When a Zr dopant on a Sc site in Sc3Ga5O12 (space group Ia-3d) is calculated with r2SCAN with HSE06 band edges (remark: further charges may be stable), the unpaired electrons (charge +1) is 0.00 and the unpaired electrons (charge 0) is 1.
When holes in Bi3SbS6 (space group P21/m) is calculated with r2SCAN with spin–orbit coupling (remark: The undoped crystal's own electrons and holes change the coefficient by 10 μV/K or more up to 10¹⁹ per cm³ at 900 K, and the second set's often at heavier doping and lower temperature too. Those values, of which some even have their sign reversed, hang on the gap, and on giving electrons and holes the same relaxation time. r2SCAN usually makes a gap too narrow. HSE06 gives these bands a gap of 1.19 eV), the highest power factor over relaxation time (300 K) is 8.9 ×10¹⁰ W/(m K² s), the highest power factor over relaxation time (600 K) is 17 ×10¹⁰ W/(m K² s) and the highest power factor over relaxation time (900 K) is 22 ×10¹⁰ W/(m K² s).
When MgZnTe2 (space group P3m1) (at 300 K) is calculated with r2SCAN+rVV10, the frequency below which heat is carried in 100 nm grains (50%) is 50 cm-1 and the frequency below which heat is carried in 100 nm grains (90%) is 86 cm-1.
When Ga6Ge5 (space group R-3c) is calculated with DFT-r2SCAN, the states at the Fermi level per eV per atom of its element (Ga 4s) is 0.00, the states at the Fermi level per eV per atom of its element (Ga 4p) is 0.002, the states at the Fermi level per eV per atom of its element (Ge 4s) is 0.00 and the states at the Fermi level per eV per atom of its element (Ge 4p) is 0.004.